DFT results

Compound, Space group, Method, Mean atomic volume [Å3/atom]
KTaSeS, P63mc, r2SCAN+rVV10, 21
tetragonal Ca1 Fe1 Ge2 Mn1, P4/nmm, r2SCAN, 18